Calculated properties

When GaAlSb2 (space group R3m) (at 300 K) is calculated with r²SCAN+rVV10, the median MFP of heat-carrying phonons is 850 nm, the median velocity of the phonons responsible for heat conduction is 2.4 km s⁻¹ and the median heat-carrier lifetime is 340 ps.

We ran r2SCAN on NbAu2 (space group P6/mmm) (at 600 K) (remark: These force constants put the top of the spectrum at 198 cm⁻¹, where frozen waves give 189, so the fit is doubtful) and found that its median MFP of heat-carrying phonons is 8.7 nm, its median velocity of the phonons responsible for heat conduction is 2.5 km s⁻¹ and its median heat-carrier lifetime is 3.3 ps.

When TaMnRuSn (space group F-43m) (at 600 K) is calculated with r2SCAN, the median MFP of heat-carrying phonons is 19 nm, the median velocity of the phonons responsible for heat conduction is 2.6 km s⁻¹ and the median heat-carrier lifetime is 6.8 ps.

We ran r2SCAN on CaFe2O4-type BaLa2O4 (at 300 K) and found that its median MFP of heat-carrying phonons is 12 nm, its median velocity of the phonons responsible for heat conduction is 2.2 km s⁻¹ and its median heat-carrier lifetime is 5.5 ps.

When BeCdSi2As4 (space group I-4) (at 600 K) is calculated with r2SCAN, the median MFP of heat-carrying phonons is 120 nm, the median velocity of the phonons responsible for heat conduction is 2.5 km s⁻¹ and the median heat-carrier lifetime is 43 ps.

We ran r2SCAN on Li4Be3(PO4)3Cl (space group P-43n) (at 600 K) and found that its median MFP of heat-carrying phonons is 52 nm, its median velocity of the phonons responsible for heat conduction is 3.9 km s⁻¹ and its median heat-carrier lifetime is 13 ps.

When ZrTe3 (space group P21/m) (at 600 K) is calculated with r²SCAN+rVV10, the median MFP of heat-carrying phonons is 17 nm, the median velocity of the phonons responsible for heat conduction is 1.8 km s⁻¹ and the median heat-carrier lifetime is 8.5 ps.

When Ag3NbTe4 (space group P-43m) (at 600 K) is calculated with r²SCAN+rVV10, the median MFP of heat-carrying phonons is 44 nm, the median velocity of the phonons responsible for heat conduction is 1.1 km s⁻¹ and the median heat-carrier lifetime is 33 ps.

We ran r2SCAN on FeN (space group F-43m) (at 300 K) (remark: These force constants put the top of the spectrum at 581 cm⁻¹, where frozen waves give 616, so the fit is doubtful) and found that its median MFP of heat-carrying phonons is 490 nm, its median velocity of the phonons responsible for heat conduction is 3.6 km s⁻¹ and its median heat-carrier lifetime is 130 ps.

When Y3GaO6 (space group Cmc21) (at 600 K) is calculated with r2SCAN, the median MFP of heat-carrying phonons is 20 nm, the median velocity of the phonons responsible for heat conduction is 3.3 km s⁻¹ and the median heat-carrier lifetime is 4.9 ps.

We ran r2SCAN on CuCrHfS4 (space group Imma) (at 600 K) and found that its median MFP of heat-carrying phonons is 59 nm, its median velocity of the phonons responsible for heat conduction is 2.5 km s⁻¹ and its median heat-carrier lifetime is 22 ps.

We ran r2SCAN on TlAlF4 (space group C2/c) (at 300 K) and found that its median MFP of heat-carrying phonons is 2.1 nm, its median velocity of the phonons responsible for heat conduction is 2.8 km s⁻¹ and its median heat-carrier lifetime is 0.76 ps.